| Compound | Symmetry | System | measured | Functional | Remark | Result |
|---|---|---|---|---|---|---|
| ordered Ga₀.₁₂₅Al₀.₈₇₅As | P3m1 | - | - | PBEsol | - | lowest q = 0 optical phonon frequency ν_opt (minus sign if imaginary) 32.38 cm-1; isotropic average of the lattice thermal conductivity tensor at 300 K 37.08 W m⁻¹ K⁻¹; basal-plane (⊥ c) lattice thermal conductivity at T = 300 K 41.67 W m⁻¹ K⁻¹; κ_L along the c axis at 300 K 27.91 W m⁻¹ K⁻¹; isotopically pure lattice thermal conductivity κ_pure at 300 K, averaged over x, y and z 37.23 W m⁻¹ K⁻¹ |
| InBN2 | I-42d | - | - | SevenNet-0+D3(BJ) (machine-learned potential) | - | lowest q = 0 optical phonon frequency ν_opt (minus sign if imaginary) 159.6 cm-1 |
| TaCuAl | Imma | - | - | HSE06 | - | lowest q = 0 optical phonon frequency ν_opt (minus sign if imaginary) 116.7 cm-1 |
| Ti₂NiAu | P4mm | -1.2% biaxial strain in the (100) plane | - | PBEsol | - | lowest q = 0 optical phonon frequency ν_opt (minus sign if imaginary) 130.3 cm-1 |
| Ta₃Ga | P4/mmm | - | - | PBEsol | - | lowest q = 0 optical phonon frequency ν_opt (minus sign if imaginary) 115.0 cm-1 |
| chalcopyrite copper gallium disulfide | - | - | - | PET-MAD-S 1.6 (machine-learned potential) | - | lowest q = 0 optical phonon frequency ν_opt (minus sign if imaginary) 73.49 cm-1 |
| Pb₃CdS₂Se₂ | R3m | +1.2% shear strain between [11-20] and [1-100] | - | HSE06 | - | lowest q = 0 optical phonon frequency ν_opt (minus sign if imaginary) 33.87 cm-1 |
| Sr2AlTaO6 | C2/m | - | - | PBEsol | doubtful: the cell may not be fully relaxed | lowest q = 0 optical phonon frequency ν_opt (minus sign if imaginary) -44.91 cm-1 |
| CsBiTe₂ | R3m | - | - | r2SCAN | - | lowest q = 0 optical phonon frequency ν_opt (minus sign if imaginary) 41.72 cm-1; isotropic average of the lattice thermal conductivity tensor at 300 K 1.008 W m⁻¹ K⁻¹; basal-plane (⊥ c) lattice thermal conductivity at T = 300 K 1.103 W m⁻¹ K⁻¹; κ_L along the c axis at 300 K 0.819 W m⁻¹ K⁻¹; isotopically pure lattice thermal conductivity κ_pure at 300 K, averaged over x, y and z 1.010 W m⁻¹ K⁻¹ |
| NbPt₂ | Immm | - | - | PET-MAD-S 1.6 (machine-learned potential) | - | lowest q = 0 optical phonon frequency ν_opt (minus sign if imaginary) 100.0 cm-1 |
| ordered Cd₀.₂Hg₀.₈S₀.₈Se₀.₂ | R3m | - | - | PBEsol | - | lowest q = 0 optical phonon frequency ν_opt (minus sign if imaginary) 19.11 cm-1 |
| L12 Fe3Ga | Pm-3m | -2% biaxial strain in the (001) plane | - | HSE06 | - | lowest q = 0 optical phonon frequency ν_opt (minus sign if imaginary) 179.6 cm-1 |
| wurtzite beryllia | P6₃mc | +3.6% shear strain between [11-20] and [0001] | unstrained BeO (bromellite, P63mc): thermal conductivity = 370 W/(m K) (in the basal plane); unstrained BeO (wurtzite, P63mc): thermal conductivity = 250 W/(m K) (ceramic), thermal conductivity = 260 W/(m K) | r2SCAN | - | lowest q = 0 optical phonon frequency ν_opt (minus sign if imaginary) 337.2 cm-1; isotropic average of the lattice thermal conductivity tensor at 300 K 331.9 W m⁻¹ K⁻¹; basal-plane (⊥ c) lattice thermal conductivity at T = 300 K 334.8 W m⁻¹ K⁻¹; κ_L along the c axis at 300 K 326.2 W m⁻¹ K⁻¹; isotopically pure lattice thermal conductivity κ_pure at 300 K, averaged over x, y and z 339.2 W m⁻¹ K⁻¹ |
| MgCdZnO₃ | P6₃mc | - | - | r2SCAN | - | lowest q = 0 optical phonon frequency ν_opt (minus sign if imaginary) 35.15 cm-1; isotropic average of the lattice thermal conductivity tensor at 300 K 15.17 W m⁻¹ K⁻¹; basal-plane (⊥ c) lattice thermal conductivity at T = 300 K 18.72 W m⁻¹ K⁻¹; κ_L along the c axis at 300 K 8.086 W m⁻¹ K⁻¹; isotopically pure lattice thermal conductivity κ_pure at 300 K, averaged over x, y and z 16.05 W m⁻¹ K⁻¹ |
| ordered Na₀.₇₅Li₀.₂₅HS | P1 | - | - | r2SCAN | - | lowest q = 0 optical phonon frequency ν_opt (minus sign if imaginary) 65.69 cm-1; ε_∞ (isotropic average) 2.587; directionally averaged long-wavelength refractive index 1.608 |
| ordered Cd₀.₈Zn₀.₂Se₀.₄Te₀.₆ | R3m | - | - | PET-MAD-S 1.6+D3(BJ) (machine-learned potential) | - | lowest q = 0 optical phonon frequency ν_opt (minus sign if imaginary) 20.63 cm-1; isotropic average of the lattice thermal conductivity tensor at 300 K 3.180 W m⁻¹ K⁻¹; basal-plane (⊥ c) lattice thermal conductivity at T = 300 K 3.461 W m⁻¹ K⁻¹; isotopically pure lattice thermal conductivity κ_pure at 300 K, averaged over x, y and z 3.222 W m⁻¹ K⁻¹ |